Calculated properties

Calculations on AlMg3NaTe5 [#198] with r2SCAN+rVV10 yield a net moment of 0.00 μB per atom.
Calculations on the (010) surface of Sr4FeSbO8 [Cmmm] (ending in 2 O over 2 Sr, from the bulk band edges) with HSE06 yield a surface electron affinity of 0.76 eV.
Calculations on Cr3Co2N [P4132] with r2SCAN yield a site moments (Co) of 1.77 μB and a site moments (N) of -0.05 μB.
With HSE06, we obtain for Pb3Mg3Se5Te [#156] (on the lattice of Mg3Cd3Se5Te) a calculated band gap of 1.25 eV.